Calculated properties

r2SCAN with HSE06 band edges gives the point defect S_i in chalcopyrite CuBS2 (defect formation energy minimized over growth conditions) a formation energy with the Fermi level at midgap of 3.98 eV.